Computed values

With MACE-MPA-0 (machine-learned potential), we obtain for RuSi2 (#123) a conventional cell volume (Z = 1) of 42.56 Å³ and a volume per atom of 14.19 Å³.

Calculations on ReWSSe3 (#156) with PBE+D3(BJ) yield a conventional cell volume (6 atoms) of 114.5 Å³ and a volume per atom of 19.08 Å³.

With HISS, we obtain for Sr2NiCuAs2 (P-6m2) a conventional cell volume of 131.2 Å³ and a number of formula units Z of 1.

Calculations on Na2PtAs2 (Cmcm) with PET-OMat-S (machine-learned potential) yield a conventional cell volume (20 atoms) of 458.3 Å³.

Calculations on AuAl (Pnma) with LDA yield a conventional cell volume (Z = 4) of 133.1 Å³.

Calculations on SrCdOsO5 (C2/c) with r2SCAN yield a conventional cell volume (Z = 4) of 434.6 Å³.

With PBEsol, we obtain for perovskite bismuth indate (#33) a conventional cell volume of 279.7 Å³ and a number of formula units Z of 4.

With MACE-MPA-0 (machine-learned potential), we obtain for InTlSr2Br6 (#146) a conventional cell volume (hexagonal axes) of 1215 Å³, a number of formula units Z of 3 and a volume per atom of 40.49 Å³.